Simulation summary

Calculations on tetragonal AlCuHf in P4/nmm with DFT-r2SCAN yield a resistivity at 300 K of 28 μΩ cm.
Calculations on trigonal V$_{2}$HfC$_{3}$ in P$\bar{3}$m1 with DFT-PBEsol yield a resistivity at 300 K of 63 μΩ cm.